Simulation summary

- BaLiPt (#194): PBE volume 25.8 Å³ per atom